Simulation summary

orthorhombic IrGe4 (space group Ccce) | r2SCAN meta-GGA | energy above hull 139 meV/atom | cohesive energy 4.55 eV/atom | states at Fermi level 0.22 per eV per atom | unenhanced Sommerfeld coefficient 2.60 mJ/(mol K²) | density 9.25 g/cm³ | formation energy with spin-orbit coupling -0.015 eV/atom
monoclinic RuFeSb6 (space group C2/m) | r²SCAN+rVV10 | energy above hull 38 meV/atom | cohesive energy 3.62 eV/atom | states at Fermi level 0.18 per eV per atom | unenhanced Sommerfeld coefficient 3.36 mJ/(mol K²) | density 7.39 g/cm³ | formation energy with spin-orbit coupling -0.071 eV/atom
monoclinic Pt2NiCoLa8 (space group P2/m) | r2SCAN meta-GGA | energy above hull 99 meV/atom | cohesive energy 4.79 eV/atom | states at Fermi level 0.77 per eV per atom | unenhanced Sommerfeld coefficient 21.8 mJ/(mol K²) | density 7.08 g/cm³ | formation energy with spin-orbit coupling -0.429 eV/atom
rhombohedral AmFrTe2 (space group R-3m) | r²SCAN+rVV10 | energy above hull 14 meV/atom | states at Fermi level 0.76 per eV per atom | unenhanced Sommerfeld coefficient 7.20 mJ/(mol K²) | density 7.16 g/cm³ | formation energy with spin-orbit coupling -1.420 eV/atom
tetragonal AuNb2Zr2 (space group I4/mmm) | r2SCAN meta-GGA | energy above hull 2 meV/atom | cohesive energy 5.80 eV/atom | states at Fermi level 0.83 per eV per atom | unenhanced Sommerfeld coefficient 9.80 mJ/(mol K²) | density 9.59 g/cm³ | formation energy with spin-orbit coupling -0.286 eV/atom
rhombohedral In3La4 (space group R-3) | r2SCAN meta-GGA | energy above hull 38 meV/atom | cohesive energy 3.83 eV/atom | states at Fermi level 0.82 per eV per atom | unenhanced Sommerfeld coefficient 13.44 mJ/(mol K²) | density 6.79 g/cm³
tetragonal Sn4PtCo (space group P4/mmm) | r2SCAN meta-GGA | energy above hull 22 meV/atom | cohesive energy 4.11 eV/atom | states at Fermi level 0.27 per eV per atom | unenhanced Sommerfeld coefficient 3.78 mJ/(mol K²) | density 9.64 g/cm³ | formation energy with spin-orbit coupling -0.186 eV/atom
monoclinic PdBa4SBr2 (space group P2/m) | r²SCAN+rVV10 | energy above hull 38 meV/atom | cohesive energy 4.12 eV/atom | states at Fermi level 0.53 per eV per atom | unenhanced Sommerfeld coefficient 10.00 mJ/(mol K²) | density 4.94 g/cm³